{"formula": "TaRhPb", "sg": "#216", "xc": "PET-OMat-S (machine-learned potential)", "unit cell volume (Z = 4) [Å³]": 248.3}
{"formula": "Ti2Fe2Ru2GaAl", "sg": "#115", "xc": "DFT-r2SCAN", "unit cell volume [Å³]": 107.1, "number of formula units Z": 1}
{"formula": "K5H4Br", "sg": "#166", "xc": "DFT (LDA)", "unit cell volume (hexagonal axes) [Å³]": 678.2, "number of atoms in the cell": 30}
{"formula": "SrPdBi2O6", "sg": "#146", "xc": "BEEF-vdW", "unit cell volume (hexagonal axes, 30 atoms) [Å³]": 472.1}
{"formula": "TaRhSi", "sg": "#62", "xc": "DFT-r2SCAN", "unit cell volume [Å³]": 173.9, "number of atoms in the cell": 12}
{"formula": "Cs4ZnGa2SnTe8", "sg": "#3", "xc": "DFT-r2SCAN", "unit cell volume [Å³]": 683.8, "number of formula units Z": 1}
{"formula": "Mn3CoSb2", "sg": "#160", "xc": "DFT-r2SCAN", "unit cell volume (hexagonal axes) [Å³]": 322.6, "number of atoms in the cell": 18}
{"formula": "CdO", "sg": "#131", "xc": "MS0", "unit cell volume [Å³]": 65.45, "number of formula units Z": 2}
{"formula": "In3B3N5P", "sg": "#156", "xc": "r2SCAN+rVV10", "unit cell volume [Å³]": 136.6, "number of atoms in the cell": 12}
{"formula": "ReIrPt", "sg": "Pnma", "xc": "r2SCAN+rVV10", "unit cell volume (Z = 4) [Å³]": 174.7}
{"formula": "MgPdF6", "sg": "#163", "xc": "DFT-r2SCAN", "unit cell volume (Z = 2) [Å³]": 187.8}
{"formula": "PtSb2", "sg": "Fm-3m", "xc": "SevenNet-l3i5 (machine-learned potential)", "unit cell volume (12 atoms) [Å³]": 295.0}
{"formula": "Ti8Hg4CN3", "sg": "#164", "xc": "DFT-r2SCAN", "unit cell volume (16 atoms) [Å³]": 228.8}
{"formula": "Cs2GeSi", "sg": "#15", "xc": "DFT-r2SCAN", "unit cell volume [Å³]": 1290, "number of formula units Z": 8, "volume per atom [Å³]": 40.31}
{"formula": "MgCdPtO4", "sg": "#91", "xc": "DFT-r2SCAN", "unit cell volume (Z = 4) [Å³]": 339.9}
{"formula": "Al2PAs", "sg": "#160", "xc": "SevenNet-0+D3(BJ) (machine-learned potential)", "unit cell volume (hexagonal axes) [Å³]": 257.7, "number of formula units Z": 3}
{"formula": "Ga3Al2P4Sb", "sg": "Imm2", "xc": "DFT-r2SCAN", "unit cell volume (20 atoms) [Å³]": 438.3}
{"formula": "SrMgF4", "sg": "#4", "xc": "DFT-r2SCAN", "unit cell volume (Z = 12) [Å³]": 951.1}
{"formula": "HgZn2CdTe4", "sg": "Pm", "xc": "DFT-HSE06", "unit cell volume [Å³]": 256.1, "number of formula units Z": 1}
{"formula": "rock-salt LiCl", "xc": "r2SCAN, at 300 K with vibrations", "unit cell volume [Å³]": 140.3, "number of atoms in the cell": 8}
{"formula": "Mg2Pd2Zn", "sg": "#71", "xc": "DFT-PBEsol", "unit cell volume [Å³]": 168.9, "number of formula units Z": 2}
{"formula": "rock-salt HfC", "sg": "Fm-3m", "xc": "DFT-PBE", "unit cell volume (Z = 4) [Å³]": 100.8}
{"formula": "K3Sr", "sg": "#221", "xc": "SCAN", "unit cell volume [Å³]": 278.6, "number of formula units Z": 1}
{"formula": "Cs3Ag2I", "sg": "#123", "xc": "MS-PBEl", "unit cell volume [Å³]": 311.8, "number of formula units Z": 1}